First-principles data

- Ba2TaMoO6 in Fm-3m: r2SCAN+U principal component of the electric field gradient at the barium site -0.018 ×10²¹ V/m², η of the EFG at Ba 0.00, magnitude of the Ba quadrupole coupling constant 0.104 MHz, highest ν_NQR(Ba) 0.052 MHz, principal component of the electric field gradient at the tantalum site -0.14 ×10²¹ V/m², η of the EFG at Ta 0.00
- CrO(OH) in Pmn21: r2SCAN+U principal component of the electric field gradient at the chromium site -0.56 ×10²¹ V/m², η of the EFG at Cr 0.66, magnitude of the Cr quadrupole coupling constant 2.03 MHz, highest ν_NQR(Cr) 1.09 MHz, principal component of the electric field gradient at the hydrogen site 1.81 ×10²¹ V/m², η of the EFG at H 0.10
- Zr3Pd4In2 in P-3m1: r2SCAN meta-GGA principal component of the electric field gradient at the indium site -6.28 ×10²¹ V/m², η of the EFG at In 0.00, magnitude of the In quadrupole coupling constant 117 MHz, highest ν_NQR(In) 19.5 MHz
- Sr2RhAu3Sn4 in P-4m2: r2SCAN meta-GGA principal component of the electric field gradient at the strontium site 1.01 ×10²¹ V/m², η of the EFG at Sr 0.89, magnitude of the Sr quadrupole coupling constant 7.43 MHz, highest ν_NQR(Sr) 1.16 MHz, η of the EFG at Rh 0.00
- Na3In3GeI8 in R-3m: r2SCAN+rVV10 principal component of the electric field gradient at the sodium site 0.133 ×10²¹ V/m², η of the EFG at Na 0.63, magnitude of the Na quadrupole coupling constant 0.335 MHz, highest ν_NQR(Na) 0.178 MHz, principal component of the electric field gradient at the indium site -1.91 ×10²¹ V/m², η of the EFG at In 0.66
- CuBF4 in P21/c: r2SCAN meta-GGA principal component of the electric field gradient at the copper site 3.64 ×10²¹ V/m², η of the EFG at Cu 0.36, magnitude of the Cu quadrupole coupling constant 19.4 MHz, highest ν_NQR(Cu) 9.89 MHz, principal component of the electric field gradient at the boron site -0.50 ×10²¹ V/m², η of the EFG at B 0.80
- YMgPt4Si2 in Amm2: r2SCAN meta-GGA principal component of the electric field gradient at the yttrium site -4.07 ×10²¹ V/m², η of the EFG at Y 0.56, principal component of the electric field gradient at the magnesium site 0.70 ×10²¹ V/m², η of the EFG at Mg 0.39, magnitude of the Mg quadrupole coupling constant 3.36 MHz, highest ν_NQR(Mg) 0.981 MHz
- Lu2Co2Al in Immm: r2SCAN meta-GGA principal component of the electric field gradient at the lutetium site -14.2 ×10²¹ V/m², η of the EFG at Lu 0.80, magnitude of the Lu quadrupole coupling constant 1196 MHz, highest ν_NQR(Lu) 239 MHz, principal component of the electric field gradient at the cobalt site 1.92 ×10²¹ V/m², η of the EFG at Co 0.26
- Y2Ir4ZnGe3 in P-4m2: r2SCAN meta-GGA principal component of the electric field gradient at the yttrium site 2.59 ×10²¹ V/m², η of the EFG at Y 0.06, principal component of the electric field gradient at the zinc site -0.81 ×10²¹ V/m², η of the EFG at Zn 0.00, magnitude of the Zn quadrupole coupling constant 2.39 MHz, highest ν_NQR(Zn) 0.718 MHz
- CaRuIrSi2 in I-4m2: r2SCAN meta-GGA principal component of the electric field gradient at the calcium site -2.96 ×10²¹ V/m², η of the EFG at Ca 0.00, magnitude of the Ca quadrupole coupling constant 2.92 MHz, highest ν_NQR(Ca) 0.625 MHz, η of the EFG at Ru 0.00
- RbNaCdCl4 in P21/m: r2SCAN+rVV10 principal component of the electric field gradient at the rubidium site -3.14 ×10²¹ V/m², η of the EFG at Rb 0.18, magnitude of the Rb quadrupole coupling constant 10.1 MHz, highest ν_NQR(Rb) 5.10 MHz, principal component of the electric field gradient at the sodium site -0.73 ×10²¹ V/m², η of the EFG at Na 0.27
- Pd2GeO6 in Pnnm: r2SCAN meta-GGA principal component of the electric field gradient at the germanium site 3.45 ×10²¹ V/m², η of the EFG at Ge 0.88, magnitude of the Ge quadrupole coupling constant 16.3 MHz, highest ν_NQR(Ge) 2.54 MHz
- C4H10Cl4O2W in Cc: r2SCAN+rVV10 principal component of the electric field gradient at the tungsten site -22.6 ×10²¹ V/m², η of the EFG at W 0.52
- Sr4Ca3Sn3N2 in Cmmm: r2SCAN meta-GGA principal component of the electric field gradient at the nitrogen site 1.74 ×10²¹ V/m², η of the EFG at N 0.33, magnitude of the N quadrupole coupling constant 0.858 MHz, highest ν_NQR(N) 0.715 MHz
- (NO2)AsF6 in C2/m: r2SCAN+rVV10 principal component of the electric field gradient at the arsenic site -0.61 ×10²¹ V/m², η of the EFG at As 0.65, magnitude of the As quadrupole coupling constant 4.55 MHz, highest ν_NQR(As) 2.43 MHz, principal component of the electric field gradient at the nitrogen site 0.23 ×10²¹ V/m², η of the EFG at N 0.87
- KHAs2O6 in P21/c: r2SCAN meta-GGA principal component of the electric field gradient at the potassium site 1.33 ×10²¹ V/m², η of the EFG at K 0.80, magnitude of the K quadrupole coupling constant 1.93 MHz, highest ν_NQR(K) 1.06 MHz, principal component of the electric field gradient at the hydrogen site 3.04 ×10²¹ V/m², η of the EFG at H 0.12
- Y2FeCoSi2 in P-4m2: r2SCAN meta-GGA principal component of the electric field gradient at the yttrium site 0.92 ×10²¹ V/m², η of the EFG at Y 0.13, principal component of the electric field gradient at the iron site 0.00 ×10²¹ V/m², principal component of the electric field gradient at the cobalt site -2.57 ×10²¹ V/m², η of the EFG at Co 0.00, magnitude of the Co quadrupole coupling constant 26.1 MHz
- RaFeRuO6 in P312: r2SCAN+U principal component of the electric field gradient at the radium site -30.9 ×10²¹ V/m², η of the EFG at Ra 0.00, principal component of the electric field gradient at the iron site 3.63 ×10²¹ V/m², η of the EFG at Fe 0.00, principal component of the electric field gradient at the ruthenium site 3.99 ×10²¹ V/m², η of the EFG at Ru 0.00
- MnNiSb2 in P-3m1: r2SCAN meta-GGA principal component of the electric field gradient at the manganese site -3.62 ×10²¹ V/m², η of the EFG at Mn 0.00, magnitude of the Mn quadrupole coupling constant 28.9 MHz, highest ν_NQR(Mn) 8.67 MHz, principal component of the electric field gradient at the nickel site -1.24 ×10²¹ V/m², η of the EFG at Ni 0.00
- Sc2HfNi4Ge4 in Immm: r2SCAN meta-GGA principal component of the electric field gradient at the scandium site -1.04 ×10²¹ V/m², η of the EFG at Sc 0.81, magnitude of the Sc quadrupole coupling constant 5.55 MHz, highest ν_NQR(Sc) 1.10 MHz, principal component of the electric field gradient at the hafnium site 1.81 ×10²¹ V/m², η of the EFG at Hf 0.64
- Na2ScGaBr6 in R3: r2SCAN+rVV10 principal component of the electric field gradient at the scandium site -0.018 ×10²¹ V/m², η of the EFG at Sc 0.00, magnitude of the Sc quadrupole coupling constant 0.096 MHz, highest ν_NQR(Sc) 0.021 MHz, principal component of the electric field gradient at the gallium site 0.38 ×10²¹ V/m², η of the EFG at Ga 0.00
- VMoAs2 in Pmc21: r2SCAN meta-GGA principal component of the electric field gradient at the vanadium site -1.71 ×10²¹ V/m², η of the EFG at V 0.69, magnitude of the V quadrupole coupling constant 2.15 MHz, highest ν_NQR(V) 0.438 MHz, principal component of the electric field gradient at the molybdenum site 5.95 ×10²¹ V/m², η of the EFG at Mo 0.29
- C12H4CoS12 in P-1: r2SCAN+rVV10 principal component of the electric field gradient at the cobalt site 2.49 ×10²¹ V/m², η of the EFG at Co 0.84, magnitude of the Co quadrupole coupling constant 25.3 MHz, highest ν_NQR(Co) 5.01 MHz
- ScMnFeSi2 in I-4m2: r2SCAN meta-GGA principal component of the electric field gradient at the scandium site -0.63 ×10²¹ V/m², η of the EFG at Sc 0.00, magnitude of the Sc quadrupole coupling constant 3.33 MHz, highest ν_NQR(Sc) 0.714 MHz, principal component of the electric field gradient at the manganese site 1.81 ×10²¹ V/m², η of the EFG at Mn 0.00